Simulation summary

At the r²SCAN+U+rVV10 level, monoclinic KMo2O2Cl7 (C2/c) shows a density of 2.84 g/cm³.
According to HSE06 hybrid DFT, the tetragonal ordered Cd0.75Zn0.25Te (110) surface (I-42m) (Te termination above 2 Cd, from the bulk band edges) has a surface electron affinity of 3.99 eV.
According to r2SCAN meta-GGA, Pd4InSi (Pnma) has an electrons per atom (filled shells, Pd 4d) of 9.3, a band centre from the Fermi level (filled shells, Pd 4d) of -3.12 eV, an electrons per atom (filled shells, In 5s) of 1.1, a band centre from the Fermi level (filled shells, In 5s) of -6.07 eV, an electrons per atom (filled shells, In 5p) of 2.0 and a band centre from the Fermi level (filled shells, In 5p) of -3.17 eV.
According to r²SCAN+rVV10, cubic ordered InAs0.75P0.25 (P-43m) has a specific heat at 300 K of 0.263 J/(g K).
At the r2SCAN meta-GGA level, rhombohedral CaNi (R-3m) shows a formation energy of -0.11 eV/atom.
At the r²SCAN+rVV10 level, rhombohedral KGdSeS (R3m) shows a hole mass (in the ab plane) of 0.65 m_e and a hole mass (along c) of 3.8 m_e.
At the r2SCAN meta-GGA level, Sc2HgTl (Fm-3m) shows a sizes of spin moments (with spin-orbit coupling, Sc) of 0.28 μB and a net spin moment (with spin-orbit coupling) of 0.82 μB per formula unit.
According to r²SCAN+U, trigonal GdCrTeO6 (P-31c) (300 K) has a frequency below which heat is carried (50%) of 72 cm-1 and a frequency below which heat is carried (90%) of 252 cm-1.
At the r2SCAN meta-GGA level, Sr2Pd2Ag (Immm) shows a bulk modulus of 59 GPa.
According to optB88-vdW, rhombohedral Hf3S2SeTe3 (R3) has a calculated band gap of 0.00 eV.
At the HSE06 hybrid DFT level, a F-for-O substitution (FO) in tetragonal LaZnSbO (P4/nmm) (remark: further charges may be stable) shows a transition level above valence band (+1/0) of 0.58 eV and a transition level below conduction band (+1/0) of 0.00 eV.
According to r2SCAN meta-GGA, trigonal CsNp(AsO4)2 (P-3) has a hole mass (in the ab plane) of 25 m_e.
At the PET-MAD-S 1.6 (machine-learned potential) level, trigonal BaLa2Se3 (P-3m1) shows a volume of 30.6 Å³/atom.
According to GGA-PBEsol, Co2Cu2In2BiSb (P1) has a volume of 16.9 Å³/atom.
At the r²SCAN+SOC level, tetragonal YAgZnAl2 (I4mm) shows a formation energy of -0.41 eV/atom.
According to r2SCAN meta-GGA, tetragonal Co8Ir (I4/mmm) has a volume of 11.4 Å³/atom.